Task: estimate the r2SCAN result for BaMg5Bi4 [P-3m1, No. 164].
Answer: cell volume (10 atoms) 310.7 Å³